Computed values

Bi3O7Sb (space group P-1, #2)
functional: r2SCAN, at 0 K, by one route
spontaneous polarization: 0 μC cm⁻²

KPrSe4Si (space group P21, #4)
functional: r2SCAN+rVV10
remark: 4f levels left out
spontaneous polarization: 7.9 μC cm⁻²
switching energy barrier ΔE (upper limit): 4.1 meV per atom
upper bound on the polar well depth: 4.1 meV per atom
intrinsic coercive field E_c (upper bound): 4.6 MV/cm
excess energy of the non-polar reference phase over the polar crystal: 4.1 meV per atom

FSeZn (space group C2, #5)
functional: r²SCAN
spontaneous polarization: 47.8 μC cm⁻²
switching energy barrier ΔE (upper limit): 131 meV per atom
upper bound on the polar well depth: 131 meV per atom
intrinsic coercive field E_c (upper bound): 34.1 MV/cm
excess energy of the non-polar reference phase over the polar crystal: 131 meV per atom

In2S5Zn2 (space group P63mc, #186)
functional: r2SCAN+rVV10
spontaneous polarization: 28.1 μC cm⁻²
switching energy barrier ΔE (upper limit): 45.2 meV per atom
upper bound on the polar well depth: 45.2 meV per atom
intrinsic coercive field E_c (upper bound): 23.5 MV/cm
excess energy of the non-polar reference phase over the polar crystal: 45.2 meV per atom